First-principles data

C17H16Br2N2 (P21)
functional: r²SCAN+SOC
r2SCAN band gap with spin-orbit coupling: 3.43 eV